At the r2SCAN with HSE06 band edges level, the point defect Mn_W in WSb2O6 [P-1] (2i site at (0.23, 0.27, 0.01)) (remark: further charges may be stable) shows a ZPL for capture of a valence-band hole (initial charge state -3) of 1.38 eV, a reorganization energy for hole capture by the q = -3 defect of 0.74 eV, an average phonon energy for hole capture in charge state -3 of 60 meV, a S (Huang–Rhys, lower bound) for h⁺ capture at q = -3 of 12.3, a classical activation barrier to radiationless hole capture at a centre of charge -3 of 0.14 eV and a vertical emission energy for radiative hole capture by the -3 state of 0.64 eV.
At the r2SCAN with HSE06 band edges level, Zn vacancy in Zn2Si2As3P [C2] (in the growth that favours it most) (remark: further charges may be stable) shows an E_f(q = +2, EF = E_VBM) of 2.67 eV, an E_f(q = 0, EF = E_VBM) of 2.45 eV, an E_f(q = -1, EF = E_VBM) of 2.57 eV and an E_f(q = -2, EF = E_VBM) of 3.00 eV.